Calculated properties

tetragonal CaPdNiP$_2$ in I$\bar{4}$m2 was studied in PBEsol+DMFT, where its electronic specific-heat coefficient γ equals 5.900 mJ/(mol K²).
the orthorhombic Ir$_5$RhAl$_6$(010) surface in Cmmm (slab thickness = 6.3 Å) was studied in PBEsol+DMFT, where its electronic specific-heat coefficient γ equals 12.01 mJ/(mol K²).
Zr5NbFe3Zn3 in Cmm2 was studied in PBEsol+DMFT, where its electronic specific-heat coefficient γ equals 58.66 mJ/(mol K²).
tetragonal VFeNi$_2$ in P4/mmm (+1% biaxial strain parallel to (001)) was studied in PBEsol+DMFT, where its electronic specific-heat coefficient γ equals 22.896 mJ/(mol K²).
Within PBEsol+DMFT, ZnFeSb in P4/nmm is found to have an electronic specific-heat coefficient γ of 7.056 mJ/(mol K²).
CoGe2 in Fm-3m was studied in PBEsol+DMFT, where its electronic specific-heat coefficient γ equals 3.513 mJ/(mol K²).
Within PBEsol+DMFT, a (110)-oriented film of CoGaGe (thickness t ≈ 10 Å (ordered-cell indices), Ni substitution at the outermost Co sites) is found to have an electronic specific-heat coefficient γ of 4.731 mJ/(mol K²).
orthorhombic CaTiH$_5$ in Imma was studied in PBEsol+DMFT, where its electronic specific-heat coefficient γ equals 10.577 mJ/(mol K²).
cubic Co$_7$In in Fm$\bar{3}$m (under an applied pressure of 5 GPa) was studied in PBEsol+DMFT, where its electronic specific-heat coefficient γ equals 93.76 mJ/(mol K²).
Within PBEsol+DMFT, the trigonal Pd$_2$AgSn$_2$(10$\bar{1}$0) surface in P$\bar{3}$m1 (slab thickness = 3.9 Å) is found to have an electronic specific-heat coefficient γ of 5.565 mJ/(mol K²).
tetragonal TiIr$_5$P in P4/mmm was studied in PBEsol+DMFT, where its electronic specific-heat coefficient γ equals 8.029 mJ/(mol K²).
Within PBEsol+DMFT, monoclinic Co$_4$Ni$_3$Cu in P2/m is found to have an electronic specific-heat coefficient γ of 141.12 mJ/(mol K²).
Ni4N in Pm-3m (-1.2% biaxial strain in the (001) plane) was studied in PBEsol+DMFT, where its electronic specific-heat coefficient γ equals 27.105 mJ/(mol K²).
hexagonal TiAlB$_4$ in P6/mmm (SL with (m, n) = (1, 1)) was studied in PBEsol+DMFT, where its electronic specific-heat coefficient γ equals 4.512 mJ/(mol K²).
Cr2Co5Ni in I4/mmm was studied in PBEsol+DMFT, where its electronic specific-heat coefficient γ equals 86.32 mJ/(mol K²).
rhombohedral MoGeO$_2$ in R$\bar{3}$m (-3% [11$\bar{2}$0] uniaxial strain) was studied in PBEsol+DMFT, where its electronic specific-heat coefficient γ equals 3.352 mJ/(mol K²).
rutile VO2 in P42/mnm (+3.38% shear strain between [110] and [001]) was studied in PBEsol+DMFT, where its electronic specific-heat coefficient γ equals 20.883 mJ/(mol K²).
Within PBEsol+DMFT, trigonal HfV$_3$Si$_2$C$_6$ in P3m1 is found to have an electronic specific-heat coefficient γ of 21.61 mJ/(mol K²).
Within PBEsol+DMFT, tetragonal Ni$_3$Pt$_4$Cu in P4/mmm (+1% [001] uniaxial strain) is found to have an electronic specific-heat coefficient γ of 53.304 mJ/(mol K²).
An ultrathin sheet of monoclinic VTe$_3$ in P2$_1$/m (1L nanosheet) was studied in PBEsol+DMFT, where its electronic specific-heat coefficient γ equals 24.088 mJ/(mol K²).
Within PBEsol+DMFT, Ti6O in P-31c (-1% biaxial strain in the (0001) plane) is found to have an electronic specific-heat coefficient γ of 11.809 mJ/(mol K²).
SbRh3 in Pm-3m (on the lattice of VRh3) was studied in PBEsol+DMFT, where its electronic specific-heat coefficient γ equals 4.032 mJ/(mol K²).
orthorhombic FeMoB$_2$ in Amm2 was studied in PBEsol+DMFT, where its electronic specific-heat coefficient γ equals 33.560 mJ/(mol K²).
hexagonal TiCrP in P$\bar{6}$2m (+2.4% biaxial strain parallel to (0001)) was studied in PBEsol+DMFT, where its electronic specific-heat coefficient γ equals 4.491 mJ/(mol K²).